compound, space group, functional, reflectance (450 nm) [%], reflectance (550 nm) [%], reflectance (633 nm) [%], reflectance (650 nm) [%]
LaPd6Sn, "P4/mmm, no. 123", r²SCAN, 54, 53, 58, 59